DFT-r2SCAN gives Co5GeB2 in I4/mcm, #140 (remark: the magnetic order is undecided) a total magnetic moment per formula unit of 0.00 μB.

r2SCAN+rVV10 predicts that HgAu2S2 in P41212 has a total magnetic moment per formula unit of 0.00 μB.

DFT-r2SCAN gives Ti4Hg2N3 in P-3m1, #164 a total magnetic moment per formula unit of 0.00 μB.

DFT-HSE06 gives Fe3Pd in Pmmn (remark: another spin order may be lower) a total magnetic moment per formula unit of 9.63 μB.

DFT-r2SCAN predicts that TlPd7B in F-43m, #216 has a total magnetic moment per formula unit of 0.00 μB.

DFT-r2SCAN predicts that CoSc4Ge8 in Pmm2, #25 has a total magnetic moment per formula unit of 0.00 μB.

DFT-r2SCAN gives Mn6Ta3Ti3Ge5Si in P-62m, #189 a total magnetic moment per formula unit of 0.00 μB.

r2SCAN+SOC predicts that fct PtCo has a total magnetic moment per formula unit of 2.42 μB.

DFT-PBEsol gives CoNbP in Pnma, #62 a total magnetic moment per formula unit of 0.00 μB.

RPBE gives URu2Si2 in I4/mmm (remark: in its own antiferromagnetic order) a total magnetic moment per formula unit of 0.00 μB.

DFT-r2SCAN predicts that CoPdPt in P3m1 (remark: other calculations of this phase find no net moment) has a total magnetic moment per formula unit of 2.74 μB.

r2SCAN+U gives FeTiF8 in C2/m a total magnetic moment per formula unit of 0.00 μB.